Calculated properties

HSE06 gives Sr2LaAl2O7 (space group I4/mmm, tetragonal) a theoretical energy gap for one spin direction of 5.82 eV. HSE06 predicts that AgMnF5 (space group C2/c) has a theoretical energy gap for one spin direction of 4.83 eV. HSE06 predicts that SrCeTi2O6 (space group I-42m, tetragonal) has a theoretical energy gap for one spin direction of 3.12 eV. HSE06 predicts that double perovskite Sr2FeIrO6 (space group P2_1/c, monoclinic) has a theoretical energy gap for one spin direction of 4.00 eV. HSE06 predicts that Cs2CuU3O12 (space group R-3m, rhombohedral) has a theoretical energy gap for one spin direction of 3.71 eV. HSE06 predicts that Ba8Pt4Sc3O18 (space group Pm-3m, cubic) has a theoretical energy gap for one spin direction of 1.72 eV. HSE06 gives BaTa2F11 (space group Ibam, orthorhombic) a theoretical energy gap for one spin direction of 8.05 eV. HSE06 predicts that KBa2Os3O12 (space group R-3m) has a theoretical energy gap for one spin direction of 1.63 eV. HSE06 gives Rb3K4O4 (space group Amm2) a theoretical energy gap for one spin direction of 2.83 eV. HSE06 gives Cu2MnAlSe4 (space group I-42m, tetragonal) a theoretical energy gap for one spin direction of 3.03 eV. HSE06 predicts that Fr3Be2F8 (space group R-3m, rhombohedral) has a theoretical energy gap for one spin direction of 9.08 eV. HSE06 predicts that Mn2GaV2Se8 (space group Imm2, orthorhombic) has a theoretical energy gap for one spin direction of 1.03 eV. HSE06 predicts that LaMnSe3 (space group Pnma, orthorhombic) has a theoretical energy gap for one spin direction of 1.10 eV. HSE06 predicts that Ag3NpI2Cl6 (space group C2/m, monoclinic) has a theoretical energy gap for one spin direction of 3.26 eV. HSE06 gives Ba3Zn2NpO9 (space group P-3m1, trigonal) a theoretical energy gap for one spin direction of 2.40 eV. HSE06 gives orthorhombic gersdorffite (NiAsS) a theoretical energy gap for one spin direction of 2.16 eV.